Formula	Symmetry	Theory	Result
yttrium chromium carbide (Y2Cr2C3)	No. 12	DFT-r2SCAN	per-axis rms displacement of Y atoms from equilibrium at 0 K 0.036 Å; per-axis rms displacement of Cr atoms from equilibrium at 0 K 0.037 Å; per-axis rms displacement of C atoms from equilibrium at 0 K 0.058 Å
hexagonal diamond silicon	No. 194	DFT-r2SCAN	per-axis rms displacement of Si atoms from equilibrium at 0 K 0.048 Å